Simulation summary

Crystal	Symmetry	Theory	Result
Ni2CuIn3	Cmmm, orthorhombic	MACE-MPA-0 (machine-learned potential)	unit cell volume (12 atoms) 217.0 Å³
W2MoS6	Cm, monoclinic	rVV10	unit cell volume (18 atoms) 333.7 Å³
LaTaAs2	R-3m, rhombohedral	PBEsol	unit cell volume (hexagonal axes) 261.9 Å³; number of atoms in the cell 12
La2W3O12	C2/c, monoclinic	r2SCAN	unit cell volume (68 atoms) 1034 Å³
InO	I4/mmm, tetragonal	HISS	unit cell volume 142.3 Å³; number of atoms in the cell 8
NiZrO3	R-3	PBE+U	unit cell volume (hexagonal axes, 30 atoms) 351.0 Å³
EuNb2B6	P6/mmm, hexagonal	r2SCAN	unit cell volume 92.07 Å³; number of formula units Z 1; volume per atom 10.23 Å³
Hf3Nb3C5	Cm, monoclinic	PBE	unit cell volume (22 atoms) 284.8 Å³
LaCr3As3	Pnma, orthorhombic	r²SCAN+rVV10	unit cell volume (Z = 4) 582.1 Å³; volume per atom 20.79 Å³
Ba2InP2	Cmc21	r²SCAN+rVV10	unit cell volume (20 atoms) 637.0 Å³; volume per atom 31.85 Å³
Lu2Co2Al	Immm	PBEsol	unit cell volume 167.6 Å³; number of atoms in the cell 10
Ag3Al5	Cm, monoclinic	HSE06	unit cell volume 266.3 Å³; number of formula units Z 2; volume per atom 16.65 Å³